Computed values

r2SCAN+U, with HSE06's ε∞ predicts that cubic FeMg3O4 (#221) has a highest vibration at Γ, with the longitudinal shift of 702 cm⁻¹.

r2SCAN, with HSE06's ε∞ predicts that Bi3FeO6 (Cmc21) has a highest vibration at Γ, with the longitudinal shift of 673 cm⁻¹.